When CdHo2S4 spinel is calculated with r²SCAN+rVV10, the highest phonon frequency is 347 cm-1, the mean phonon frequency is 182 cm-1, the Debye temperature of the mean phonon frequency is 349 K, the widest phonon gap is 19 cm-1, the zero point energy is 33.8 meV/atom and the isochoric specific heat at 298 K is 0.283 J/(g K).

We ran PBEsol on SSnTe in #24 (-1% [100] uniaxial strain) (remark: without LO-TO splitting) and found that its highest zone-center phonon frequency is 313 cm-1.

When Zn2InSbO6 in C2/c is calculated with r2SCAN, the field gradient Vzz (Zn) is 5.64 ×10²¹ V/m², the field gradient's asymmetry (Zn) is 0.33, the quadrupole coupling size (Zn) is 16.6 MHz, the highest NQR line (Zn) is 4.89 MHz, the field gradient Vzz (In) is 18.3 ×10²¹ V/m² and the field gradient's asymmetry (In) is 0.02.

When an InNi8Sn2(001) slab in #71 (16.4 Å slab) is calculated with r2SCAN, the surface energy is 2.0 J/m2.

We ran r2SCAN on tin-119 Mössbauer spectra of In6La2RhSn2 in #123 and found that its isomer shift against CaSnO3 or SnO2 (Sn) is 2.27 mm/s, its quadrupole splitting (Sn) is -1.49 mm/s, its field gradient Vzz (Sn) is 18.0 ×10²¹ V/m² and its field gradient's asymmetry (Sn) is 0.00.

When the 237Np Mössbauer spectrum of NpTe in Pm-3m is calculated with r²SCAN+rVV10, the isomer shift against NpAl2 (Np) is 24 mm/s.

When Co5GeLa12 in #71 is calculated with r2SCAN, the formation energy is -0.1 eV/atom.

When Hf2O12P2W in #60 is calculated with r²SCAN shifted to the HSE06 gap, the refractive index at long wavelengths is 1.72, the electronic permittivity is 2.97, the refractive index at 589 nm is 1.75, the birefringence at long wavelengths is 0.008, the birefringence at 589 nm is 0.010 and the Abbe number is 42.

We ran r2SCAN on FeRu3Y2 in #166 and found that its reflectance (450 nm) is 60 %, its reflectance (550 nm) is 65 %, its reflectance (633 nm) is 66 % and its reflectance (650 nm) is 67 %.

We ran HSE06 on fluorine-site chlorine (Cl(F)) (site 2 of 3) in cryolite-type F6Na3Ni (1 in every 24 substituted) and found that its substitution energy is 2.3 eV.

When P2Pd3S2Se6 in #164 (at T = 300 K) is calculated with r²SCAN+rVV10, the lattice thermal conductivity (a) is 1.8 W/(m K), the lattice thermal conductivity (b) is 1.8 W/(m K) and the lattice thermal conductivity (c) is 1.4 W/(m K).

We ran r²SCAN with HSE06 band edges on interstitial oxygen (O(i)) in Ag2CdO4 in #88 and found that its zero phonon line (electron capture at charge +1) is 1.26 eV, its relaxation energy (electron capture at charge +1) is 0.47 eV, its mean phonon energy (electron capture at charge +1) is 49 meV, its classical barrier to nonradiative capture (electron capture at charge +1) is 0.32 eV, its emission peak if radiative (electron capture at charge +1) is 0.78 eV and its emission width at 300 K (electron capture at charge +1) is 0.42 eV.